First-principles data

Compound & Symmetry & Case & Functional & WF [eV] \\
\hline
Ba$_2$O & P4/nmm, tetragonal & (001) surface plane, top layer Ba, then O & r2SCAN+rVV10 & 2.1 \\
CsCl-type CoAl & - & (111) surface plane, top layer Co, then Al & DFT-r2SCAN & 4.0 \\
CaNi$_3$Sb$_2$ & C2/m, monoclinic & (100) surface plane, 14.2 Å film & TASK & 3.7 \\
NbTi$_2$C$_3$ & P$\bar{3}$m1, trigonal & (10$\bar{1}$0) surface plane, 8.0 Å film & DFT-PBEsol & 4.0 \\
TaW$_3$ & Immm, orthorhombic & (001) surface plane, top layer TaW, then 2 W & DFT-r2SCAN & 4.8 \\
Mn$_2$Fe$_3$ & C2/c, monoclinic & (010) surface plane & DFT-r2SCAN & 4.0 \\
La$_2$Pd$_2$AsPO$_2$ & P4mm, tetragonal & (101) surface plane, top layer La, then PdO and As & DFT-r2SCAN & 2.9 \\
SrZn2Sn2 & P21/m & (001) surface, ending in Sr over Sn & DFT-r2SCAN & 2.3 \\
Sr$_9$In$_3$O$_2$ & P$\bar{3}$m1, trigonal & (0001) surface plane, top layer In, then 3 Sr & DFT-r2SCAN & 3.3 \\